Within HSE06 hybrid DFT, B in place of Si at the interface of ZrSi(001) on Si(111) (1.95×10¹⁴ per cm²) (remark: a nearly equal site gives another shift; the contact is strongly strained; a lone dopant may differ; an idealized interface; the same calculation in r2SCAN failed its lab check) is found to have a relative energy E_rel on an interior Si lattice site (main interface site taken as zero) of 0.86 eV, an energy change on moving the impurity from the main interface site to a substitutional site in the third atomic layer of Si of 0.36 eV, an energy for Si-site substitution in the second atomic layer of Si with respect to the main interfacial site of 0.00 eV, an energy on the Si site in the first atomic layer of ZrSi relative to the main interface site of 0.08 eV and a relative energy (Si site in bulk-like ZrSi vs. main interface site) of 0.58 eV.
Pt substituting for Er at the Er3Si5(11-21)/Si(001) interface (1.69×10¹⁴ per cm²) was studied in r2SCAN meta-GGA (remark: another sort of site lies lower; an idealized interface; this method failed its lab check), where its relative energy E_rel on an interior Si lattice site (main interface site taken as zero) equals 1.25 eV, its energy relative to the main interface site (Si site, third atomic layer of Er3Si5) equals -0.80 eV, its energy of the dopant on an interfacial Er site with respect to the main interface site equals 0.00 eV, its energy relative to the main interface site (Er site, third atomic layer of Er3Si5) equals 0.23 eV, its relative energy (Si site in bulk-like Er3Si5 vs. main interface site) equals -0.98 eV and its relative energy (Er site in bulk-like Er3Si5 vs. main interface site) equals 0.45 eV.
Within HSE06 hybrid DFT, H in an interstitial site at the interface between NiSi2(110) and the Si(110) substrate (1.59×10¹⁴ per cm²) (remark: another sort of site lies lower; an idealized interface; the same calculation in r2SCAN failed its lab check) is found to have an energy of an interstitial in Si away from the interface, relative to the main interface site of 1.24 eV, an energy of the dopant on an interfacial Si site with respect to the main interface site of -0.19 eV, an interstitial site energy at the interface, referenced to the main interface site of 0.00 eV and an interstitial site energy in the bulk-like region of NiSi2, referenced to the main interfacial site of 1.11 eV.
Li in an interfacial interstitial site of the Ge-on-Si(111) heterostructure (1.95×10¹⁴ per cm²) was studied in HSE06 hybrid DFT, where its energy of an interstitial in Si away from the interface, relative to the main interface site equals -0.05 eV, its interstitial site energy at the interface, referenced to the main interface site equals 0.00 eV and its energy of an interstitial in Ge away from the interface, relative to the main interface site equals 0.10 eV.
Within r2SCAN meta-GGA, Cl as an interstitial at the interface of GeO2 on Ge(001) (1.55×10¹⁴ per cm²) (remark: another sort of site lies lower; a nearly equal site gives another shift; energies inside the oxide are probably several eV too high; an idealized interface; this method failed its lab check) is found to have an energy of an interstitial in Ge away from the interface, relative to the main interface site of 2.01 eV, an energy of the dopant on an interfacial O site with respect to the main interface site of -0.17 eV, an interstitial site energy at the interface, referenced to the main interface site of 0.00 eV, an interstitial site energy in the bulk-like region of GeO2, referenced to the main interfacial site of 1.08 eV and a relative energy (O site in bulk-like GeO2 vs. main interface site) of 0.13 eV.
Within r2SCAN meta-GGA, C-doped type-B NiSi2/Si(111) interface (C on Si site) (1.95×10¹⁴ per cm²) (remark: another sort of site lies lower; a lone dopant may differ; an idealized interface; this method failed its lab check) is found to have a relative energy (Ni site in bulk-like NiSi2 vs. main interface site) of 1.59 eV and a relative energy (Si site in bulk-like NiSi2 vs. main interface site) of 2.16 eV.
Ti5Si3(0001)/Si0.5Ge0.5(111) interface with In substituted for Ge or Si (1.88×10¹⁴ per cm²) was studied in HSE06 hybrid DFT (remark: another sort of site lies lower; the contact is strongly strained; an idealized interface; the same calculation in r2SCAN failed its lab check), where its relative energy (Si site in bulk-like Si0.5Ge0.5 vs. main interface site) equals 1.55 eV, its energy relative to the main interface site (Ge site, third atomic layer of Si0.5Ge0.5) equals 0.80 eV, its E_rel (Si site, Si0.5Ge0.5 atomic layer 2, main interface site = 0) equals 0.00 eV and its relative energy (Si site in bulk-like Ti5Si3 vs. main interface site) equals 1.82 eV.
Within r2SCAN meta-GGA, Pd dopant on the interfacial Co site of the CoSi2(001)/Si(001) contact, sevenfold interface structure (1.69×10¹⁴ per cm²) (remark: the contact is strongly strained; an idealized interface; this method failed its lab check) is found to have an energy of an interstitial in Si away from the interface, relative to the main interface site of 2.26 eV, an energy on the Co site in the first atomic layer of CoSi2 relative to the main interface site of 0.00 eV, an energy relative to the main interface site (Co site, third atomic layer of CoSi2) of 0.47 eV and a relative energy (Co site in bulk-like CoSi2 vs. main interface site) of 0.65 eV.
Within HSE06 hybrid DFT, Pt_Co at the B-type CoSi2(111)/Si(111) interface (1.95×10¹⁴ per cm²) (remark: the contact is strongly strained; an idealized interface; the same calculation in r2SCAN failed its lab check) is found to have an E_rel (Co site, CoSi2 atomic layer 2, main interface site = 0) of 0.00 eV and a relative energy (Co site in bulk-like CoSi2 vs. main interface site) of -0.50 eV.
Sb_Si substitutional impurity at the CoSi2(110)∥Si(110) interface (1.59×10¹⁴ per cm²) was studied in HSE06 hybrid DFT (remark: the contact is strongly strained; an idealized interface; the same calculation in r2SCAN failed its lab check), where its relative energy E_rel on an interior Si lattice site (main interface site taken as zero) equals 0.75 eV, its energy change on moving the impurity from the main interface site to a substitutional site in the third atomic layer of Si equals 0.43 eV, its substitutional impurity energy in the first atomic plane of silicon, referenced to the principal interfacial site equals 0.00 eV and its relative energy (Si site in bulk-like CoSi2 vs. main interface site) equals 0.84 eV.